orthorhombic Ta6NiPt3 [Amm2] | optB88-vdW | unit cell volume 335.0 Å³ | number of formula units Z 2
cubic Nb3Bi [Pm-3n] | r2SCAN | volume of the conventional unit cell 153.6 Å³ | number of formula units Z 2 | volume per atom 19.20 Å³
Li3BiSe4 [I4/mmm] | PET-MAD-S 1.6 (machine-learned potential) | conventional cell volume 350.9 Å³ | number of formula units Z 2
monoclinic Mo2SSe2Te [Cm] | rVV10 | unit cell volume 530.6 Å³ | number of atoms in the cell 24 | volume per atom 22.11 Å³
AuInSn [Cm] | LDA | unit cell volume (Z = 6) 421.0 Å³
monoclinic Y3ZrTi2N6 [C2/m] | r2SCAN | cell volume 293.8 Å³ | number of atoms in the cell 24 | volume per atom 12.24 Å³
NaInSe2 [R-3m] | PBEsol | unit cell volume (hexagonal axes) 284.6 Å³ | number of formula units Z 3
CBr3F3Ge [C2/m] | rVV10 | conventional cell volume (32 atoms) 757.8 Å³ | volume per atom 23.68 Å³
orthorhombic Ho3Ag3Ga8 [Immm] | r2SCAN | unit cell volume 518.8 Å³ | number of formula units Z 2 | volume per atom 18.53 Å³
tetragonal LaZn5P [P4/mmm] | HSE06 | unit cell volume (Z = 1) 144.6 Å³
Ag3BiSe4 [C2/m] | GAM | volume of the conventional unit cell 428.5 Å³ | number of atoms in the cell 16 | volume per atom 26.78 Å³
yavapaiite-type SrGeP2O8 [C2/m] | HSE06 | cell volume (24 atoms) 296.4 Å³
trigonal TiTaC [P3m1] | r2SCAN | unit cell volume 40.26 Å³ | number of atoms in the cell 3
orthorhombic Sr2Mo2O5 [Cmcm] | r2SCAN | cell volume V (Z = 16) 1948 Å³
tetragonal Pu2Rh2Bi [P4/mbm] | r2SCAN+rVV10 | unit cell volume (10 atoms) 214.5 Å³ | volume per atom 21.45 Å³
monoclinic Ca3Ag2Ge4 [C2/m] | PBEsol | cell volume V 386.8 Å³ | number of formula units Z 2